{"compound": "RbCu2TaTe4", "space_group": "Ama2", "method": "strained cells' stresses (r2SCAN+rVV10)", "input longitudinal modulus for the AMSET calculation [GPa]": 36}
{"compound": "CuCdAlS3", "space_group": "Cm", "method": "strained cells' stresses (r2SCAN)", "input longitudinal modulus for the AMSET calculation [GPa]": 113}
{"compound": "Ca6SnO8", "space_group": "Fm-3m", "system": "temperature: 300, carriers: electrons, doping: 19", "method": "DFT (r2SCAN)", "input longitudinal modulus for the AMSET calculation [GPa]": 202}
{"compound": "LiMoO2 (lithium molybdenum oxide)", "space_group": "F-43m, no. 216", "method": "strained cells' stresses (r2SCAN)", "input longitudinal modulus for the AMSET calculation [GPa]": 338}
{"compound": "Pb2PoTe", "space_group": "R-3m, no. 166", "system": "temperature: 300, bands: hse06, carriers: holes, doping: 19", "method": "strained cells' stresses (r2SCAN+rVV10)", "input longitudinal modulus for the AMSET calculation [GPa]": 78}
{"compound": "ordered Hg0.75Zn0.25S", "space_group": "Pmn2_1, no. 31", "method": "strained cells' stresses (r2SCAN+rVV10)", "input longitudinal modulus for the AMSET calculation [GPa]": 89}
{"compound": "full-Heusler AlTaFe2", "space_group": "Fm-3m, no. 225", "system": "temperature: 300, bands: hse06, carriers: electrons, doping: 19", "method": "strained cells' stresses (r2SCAN)", "input longitudinal modulus for the AMSET calculation [GPa]": 455}
{"compound": "zincblende gallium monoarsenide", "space_group": "F-43m, no. 216", "method": "strained cells' stresses (r2SCAN)", "input longitudinal modulus for the AMSET calculation [GPa]": 136}